{"formula": "MgSn2Sb2", "sg": "I4_1/amd", "xc": "r²SCAN+rVV10", "mass per unit volume [g/cm^3]": 4.86, "decomposition energy (negative if stable) [meV/atom]": 43, "energy of cohesion [eV per atom]": 3.00, "density of states at the Fermi energy [per eV per atom]": 0.08}
{"formula": "GdVO4", "sg": "I4_1/amd", "xc": "HSEsol", "remark": "in its own antiferromagnetic order", "total magnetic moment per atom [Bohr magnetons per atom]": 0.0}